DFT results

We ran HSE06 hybrid DFT on Cl on the O site in gamma-calcium orthogermanate (8d site (0.16, 0.54, 0.28)) and found that its (+/-) defect level above the top of the valence band is 4.10 eV and its (+/-) defect level below the bottom of the conduction band is 1.39 eV.
We ran HSE06 hybrid DFT on the O self-interstitial in monoclinic Nd(IO$_3$)$_3$ (neodymium iodate) (P2$_1$/c) (remark: 4f levels left out) and found that its (2+/+) defect level above the top of the valence band is 1.31 eV, its (2+/+) defect level below the bottom of the conduction band is 3.60 eV, its (+/0) defect level above the top of the valence band is 1.34 eV, its (+/0) defect level below the bottom of the conduction band is 3.56 eV, its (0/2-) defect level above the top of the valence band is 2.43 eV and its (0/2-) defect level below the bottom of the conduction band is 2.48 eV.
When the Be self-interstitial in tetragonal ordered BeSe$_{0.5}$S$_{0.5}$ (I-42d) is calculated with DD-RSH-CAM (remark: further charges may be stable), the (2+/0) defect level above the top of the valence band is 3.16 eV and the (2+/0) defect level below the bottom of the conduction band is 1.05 eV.
We ran r²SCAN with HSE06 band edges on a H interstitial defect in orthorhombic ordered Cd$_{0.5}$Zn$_{0.5}$S (Pmc2$_1$) and found that its (+/-) defect level above the top of the valence band is 2.00 eV and its (+/-) defect level below the bottom of the conduction band is 0.62 eV.
We ran HSE06 hybrid DFT on a Te-site vacancy in orthorhombic ZnBeTe$_2$ (Pmn2$_1$) (position 2a, x/a = 0, y/b = 0.86, z/c = 0.23) (remark: further charges may be stable) and found that its (2+/0) defect level above the top of the valence band is 0.79 eV, its (2+/0) defect level below the bottom of the conduction band is 1.84 eV, its (0/2-) defect level above the top of the valence band is 1.71 eV and its (0/2-) defect level below the bottom of the conduction band is 0.92 eV.
When the complex formed by a La-site vacancy and Sr on the La site in A-type lanthana is calculated with HSE06 hybrid DFT (remark: the host may rearrange around Sr_La–v_La(0); the host may rearrange around Sr_La–v_La(-2)), the (0/2-) defect level above the top of the valence band is 1.28 eV and the (0/2-) defect level below the bottom of the conduction band is 4.03 eV.
We ran HSE06 hybrid DFT on Cl on the O site in orthorhombic MgSeO$_4$ (magnesium selenate) (Cmcm) (at (0, 0.24, 0.04), Wyckoff 8f) and found that its (+/0) defect level above the top of the valence band is 2.83 eV, its (+/0) defect level below the bottom of the conduction band is 2.52 eV, its (0/-) defect level above the top of the valence band is 3.10 eV and its (0/-) defect level below the bottom of the conduction band is 2.25 eV.
When Al on the Mg site in orthorhombic Cu$_2$MgSiSe$_2$S$_2$ (Fmm2) is calculated with DD-RSH-CAM (remark: further charges may be stable), the (+/0) defect level above the top of the valence band is 2.39 eV, the (+/0) defect level below the bottom of the conduction band is 0.61 eV, the (0/-) defect level above the top of the valence band is 2.66 eV and the (0/-) defect level below the bottom of the conduction band is 0.34 eV.
We ran r²SCAN+rVV10 with HSE06 band edges on a H interstitial defect in hexagonal BaAgAs (P6$_3$/mmc) and found that its (0/-) defect level above the top of the valence band is 0.01 eV and its (0/-) defect level below the bottom of the conduction band is 0.68 eV.
When Ga on Sr's site in SrGa2O4 (P21/c) (site 4e at 0.46 0.74 0.15) is calculated with DD-RSH-CAM, the (+/0) defect level above the top of the valence band is 4.86 eV, the (+/0) defect level below the bottom of the conduction band is 2.08 eV, the (0/-) defect level above the top of the valence band is 5.16 eV and the (0/-) defect level below the bottom of the conduction band is 1.78 eV.
When a H interstitial defect in orthorhombic YOF (yttrium oxyfluoride) (Pnma) is calculated with r²SCAN with HSE06 band edges, the (+/-) defect level above the top of the valence band is 3.70 eV and the (+/-) defect level below the bottom of the conduction band is 2.96 eV.
We ran DD-RSH-CAM on Si on the Al site in alpha-strontium aluminate (position 2a, x/a = 0.22, y/b = 0.32, z/c = 0.71) and found that its (+/-) defect level above the top of the valence band is 7.71 eV and its (+/-) defect level below the bottom of the conduction band is 0.58 eV.